Formula	Symmetry	System	Theory	Surface energy [J/m²]
ordered Mg<sub>0.5</sub>Hg<sub>0.5</sub>Te	I-42d	(110) surface plane	r2SCAN+rVV10	0.35
magnesium copper arsenide (MgCuAs)	P6<sub>3</sub>mc	(10-10) surface plane, t<sub>film</sub> = 14.2 Å	PET-OMat-S (machine-learned potential)	0.97
hafnium oxysulfide	P2<sub>1</sub>3	(110) surface plane	r2SCAN+rVV10	1.24
Au-Ag-In compound Au<sub>6</sub>Ag<sub>2</sub>In	C2/m	(001) surface plane, t<sub>film</sub> = 8.2 Å	DFT (PBEsol)	1.29